Computed values

## Ag2AlBS4 [I-4, #82], temperature: 100
r2SCAN+rVV10 results
lattice thermal conductivity along the most conductive direction at 100 K (BTE, r2SCAN): 4.57 W/mK
Tr(κ_L)/3 of the isotopically pure material at 100 K (BTE, r2SCAN functional): 4.23 W/mK
four-phonon scattering fraction for heat-carrying modes at 100 K from the Boltzmann transport equation with r2SCAN: 15.3 %
cutoff MFP giving half of the total lattice thermal conductivity at 100 K by the BTE with the r2SCAN meta-GGA: 32.1 nm
BTE-calculated LTC along the a axis at 100 K using r2SCAN: 4.57 W/mK
component of the lattice thermal conductivity tensor along b at 100 K (DFT-r2SCAN, BTE): 4.57 W/mK